DFT results

CdMg3S4 in Pm-3m by r2SCAN+rVV10 -> total spin moment 0.00 μB/formula unit
K2Np2O7 in Imma by r2SCAN meta-GGA -> total spin moment 0.00 μB/formula unit
XeF2 in I4/mmm by r2SCAN+D4 -> total spin moment 0.00 μB/formula unit
ZnS in Pm-3n by r2SCANh -> total spin moment 0.00 μB/formula unit
brownmillerite-type Co2Sr2O5 in Ima2 by HSEsol (remark: in its own antiferromagnetic order) -> total spin moment 0.00 μB/formula unit
Al8Rh2Mn in Immm by r2SCAN meta-GGA -> total spin moment 0.00 μB/formula unit
OsMnBaO6 in P-31m by DFT-LDA (remark: another spin order may be lower) -> total spin moment 2.19 μB/formula unit
AlMg3CuTe5 in C222 by r2SCAN+rVV10 -> total spin moment 0.00 μB/formula unit
Os2B3 in P63/mmc by r2SCAN meta-GGA -> total spin moment 0.00 μB/formula unit
Gd4CeP5 in C2/m by r2SCAN meta-GGA -> total spin moment 0.00 μB/formula unit
InFe2U in Fm-3m by DFT (PBEsol) (remark: doubtful) -> total spin moment 0.37 μB/formula unit
CuLi5F6 in C2/m by HSE06 hybrid DFT -> total spin moment 0.00 μB/formula unit